Simulation summary

With PBE+U, we obtain for VAl3O6 [Pc] (remark: other calculations of this phase find no net moment) a total magnetic moment of 2.0 μB per formula unit.

Calculations on ZrGe$_{2}$N$_{4}$ [Pm] with r²SCAN yield a total magnetic moment of 0.00 μB per formula unit.

With r²SCAN, we obtain for NaGeO(AsO4) [C2/c] a total magnetic moment of 0.00 μB per formula unit.

Calculations on Mn$_{2}$Sb$_{6}$Se$_{11}$ [P-3m1] with r²SCAN+rVV10 yield a total magnetic moment of 0.00 μB per formula unit.

Calculations on PaTiCl$_{6}$ [C2/m] with r²SCAN+U+rVV10 yield a total magnetic moment of 3.00 μB per formula unit.

With r²SCAN+rVV10, we obtain for K2AgSb [R3m] a total magnetic moment of 0.00 μB per formula unit.

Calculations on LiAlS$_{2}$ [I-42d] with r²SCAN yield a total magnetic moment of 0.00 μB per formula unit.

With r²SCAN+U, we obtain for AgCu$_{2}$HfTa$_{3}$O$_{11}$ [C2/c] a total magnetic moment of 0.00 μB per formula unit.